According to PBE+D4, Al3BN4 (P-43m, #215) has a conventional cell volume (8 atoms) of 73.58 Å³. At the DFT (r2SCAN) level, MgLa2O4 (I4/mmm) shows a conventional cell volume (14 atoms) of 189.3 Å³. According to DFT (r2SCAN), WSr3N4 (Pmn21, #31) has a conventional cell volume of 310.4 Å³ and a number of formula units Z of 2. At the DFT-PBEsol level, Ge6SSe3Te2 (P3m1, #156) shows a conventional cell volume (12 atoms) of 272.3 Å³ and a volume per atom of 22.69 Å³.